With r²SCAN+rVV10, we obtain for Sc2OsSn in P2_1/m, no. 11 a cell volume (Z = 2) of 154.4 Å³. Calculations on Ba2BeN2 in I4/mmm, no. 139 with GGA-PBEsol yield a cell volume of 197.8 Å³ and a number of atoms in the cell of 10.